First-principles data

* monoclinic ZnCu₂SiTeS₃ (Cm), silicon-site aluminum, defect formation energy minimized over growth conditions: r2SCAN with HSE06 band edges formation energy with Fermi level in mid gap 0.09 eV
* monoclinic BiIr₂Ti₂As (Pm), arsenic-site phosphorus, at (0.99, 0, 0.51) on Wyckoff site 1a, growth optimized to form this defect: r2SCAN with HSE06 band edges formation energy with Fermi level in mid gap 0.46 eV
* LaInS3 (Pnma), Cr on In's site, in the growth that favours it most: r2SCAN with HSE06 band edges formation energy with Fermi level in mid gap 0.10 eV
* rhombohedral TlKO₂ (R3̄m), hydrogen interstitial defect, defect formation energy minimized over growth conditions: r2SCAN with HSE06 band edges formation energy with Fermi level in mid gap 0.16 eV
* BaCu2O2 (I41/amd), Dy on Cu's site, in the growth that favours it most: r2SCAN with HSE06 band edges (remark: further charges may be stable) formation energy with Fermi level in mid gap 3.06 eV
* Ca2TiSnSi2O10 (P-1), Cr on Sn's site, in the growth that favours it most: r2SCAN with HSE06 band edges formation energy with Fermi level in mid gap 0.47 eV
* orthorhombic Cu₃BiS₃ (P2₁2₁2₁), sulfur-site nitrogen, at (0.1, 0.83, 0.06) on Wyckoff site 4a, growth optimized to form this defect: r2SCAN with HSE06 band edges formation energy with Fermi level in mid gap 2.65 eV
* rhombohedral PtZnSr₃O₆ (R3̄c), strontium vacancy, defect formation energy minimized over growth conditions: r2SCAN with HSE06 band edges (remark: further charges may be stable) formation energy with Fermi level in mid gap 0.27 eV